With harmonic phonons (r2SCAN+U, with PBEsol+U's Born charges), we obtain for Mg$_4$VO$_5$ (R$\bar{3}$m, No. 166) a lowest phonon frequency ω$_{min}$ in r2SCAN+U (negative if imaginary, otherwise set to 0) of 0 1/cm, a maximum phonon frequency ω$_{max}$ calculated with r²SCAN+U of 711 1/cm, a mean phonon wavenumber at the r²SCAN+U level of 391 1/cm, a first phononic bandgap edge ratio f$_{upper}$/f$_{lower}$ from r2SCAN+U (1 when there is no gap) of 1, a zero-point energy (r2SCAN+U) of 72.8 meV per atom and a S$_{vib}$ (298 K, r2SCAN+U) of 140 J/(mol K).